Simulation summary

| Compound | Symmetry | Case | Method | Remark | Result |
|---|---|---|---|---|---|
| SbSiSe3 | R-3, No. 148 | - | Meep, on r²SCAN with the gap of HSE06 | - | wire-grid polarizer extinction ratio at 365 nm 52.5 dB; wire-grid polarizer transmittance at 365 nm 57 % |
| MoReN | P6_3mc, No. 186 | gap: HSE06, wavelength: 365, period: 100, width: 30, height: 150 | Meep, on PBEsol | - | wire-grid polarizer extinction ratio at 365 nm 49.7 dB; wire-grid polarizer transmittance at 365 nm 58 % |
| Mg3Pd4Au | Pmmm, No. 47 | - | Meep, on r²SCAN | - | wire-grid polarizer extinction ratio at 365 nm 19.2 dB; wire-grid polarizer transmittance at 365 nm 63 % |
| Cu11V6O26 | P-1, No. 2 | gap: own, wavelength: 365, period: 100, width: 30, height: 150 | Meep, on r²SCAN+U | - | wire-grid polarizer extinction ratio at 365 nm 8.7 dB; wire-grid polarizer transmittance at 365 nm 81 % |
| ScTaIr2Sb2 | I-42d | - | Meep, on r²SCAN with the gap of HSE06 | - | wire-grid polarizer extinction ratio at 365 nm 52.4 dB; wire-grid polarizer transmittance at 365 nm 50 % |
| ZnGa2 | Fddd, No. 70 | - | Meep, on r²SCAN+rVV10 | - | wire-grid polarizer extinction ratio at 365 nm 31.8 dB; wire-grid polarizer transmittance at 365 nm 86 % |
| Y2PdSb2 | P6_3mc, No. 186 | - | Meep, on r²SCAN+rVV10 | - | wire-grid polarizer extinction ratio at 365 nm 24.0 dB; wire-grid polarizer transmittance at 365 nm 66 % |
| Ag3SnGe3SiP6 | Cm | - | Meep, on r²SCAN with the gap of HSE06 | - | wire-grid polarizer extinction ratio at 365 nm 65.7 dB; wire-grid polarizer transmittance at 365 nm 57 % |
| Sr3In | P6_3/m, No. 176 | gap: HSE06, wavelength: 365, period: 100, width: 30, height: 150 | Meep, on PBEsol | - | wire-grid polarizer extinction ratio at 365 nm 14.0 dB; wire-grid polarizer transmittance at 365 nm 58 % |
| Bi2SeS2 | Pnma | gap: HSE06, wavelength: 365, period: 100, width: 30, height: 150 | an index that was given by hand | with an index that was given by hand | wire-grid polarizer extinction ratio at 365 nm 58.4 dB; wire-grid polarizer transmittance at 365 nm 58 %; n_film(365 nm) 4.04; thin-film extinction coefficient (k) at λ = 365 nm 2.35 |